Computed values

Compound, Space group, Theory, Conventional cell volume [Å³], Number of formula units Z
MnNiZn, "Imm2, orthorhombic", r2SCAN, 76.02, 2